compound & space group & system & theory & result \\
\hline
Pb2SeO4F2 & C2/c & (001) surface, 8.3 Å film & PBEsol & VBM depth below vacuum 6.24 eV \\
Mn$_3$Co$_5$ & Pmm2 & - & PET-OMat-S (machine-learned potential) & atomic volume 10.7 Å3/atom \\